DFT results

Crystal, Space group, Method, D(E_F) [per eV per atom]
YSc3Al4, "Pmma, #51", r²SCAN, 0.55
Ba6As2PO, "P2_1/c, #14", r²SCAN+rVV10, 0.32
Mg8AgAu2, "Immm, #71", r²SCAN, 0.32
CaLaAl, "P6_3/mmc, #194", r²SCAN, 0.19
Tm5Co4Ge10, "P4/mbm, #127", r²SCAN, 0.44
MgNiIn4, "I4/mcm, #140", r²SCAN, 0.39